First-principles data

We ran PET-OMat-S (machine-learned potential) on NbVB2 (Pmc21) and found that its volume of the conventional unit cell (Z = 2) is 83.49 Å³ and its volume per atom is 10.44 Å³.